Computed values

| crystal | symmetry | theory | result |
|---|---|---|---|
| Ir₄Mo₂Ni₃ | C2/m | DFT (r2SCAN) | energy above the ground-state hull 67 meV/atom; E_coh 6.14 eV atom⁻¹; DOS at the Fermi level 0.97 per eV per atom; unenhanced Sommerfeld coefficient γ 20.61 mJ/(mol K²); calculated density 15.78 g/cm3; heat of formation with spin-orbit effects included -0.180 eV atom⁻¹ |
| AsPdSb | Pmn2₁ | r2SCAN+rVV10, harmonic, at constant volume | isochoric heat capacity at 298 K from r2SCAN harmonic lattice dynamics 71.1 J/(mol K) |
| Cu₂GeNiO₄ | P2/m | r2SCAN+U | vibrational contribution to the entropy at 50 K 12.0 J/(mol K); vibrational contribution to the entropy at 100 K 42.4 J/(mol K); vibrational contribution to the entropy at 200 K 104.8 J/(mol K); vibrational contribution to the entropy at 298 K 159.2 J/(mol K); vibrational contribution to the entropy at 600 K 278.4 J/(mol K); vibrational contribution to the entropy at 1000 K 375.2 J/(mol K) |
| Ag₃S₈Zr₃ | R3̄m | DFT (r2SCAN) | energy above the ground-state hull 34 meV/atom; E_coh 4.69 eV atom⁻¹; DOS at the Fermi level 0.37 per eV per atom; unenhanced Sommerfeld coefficient γ 12.0 mJ/(mol K²); calculated density 4.54 g/cm3 |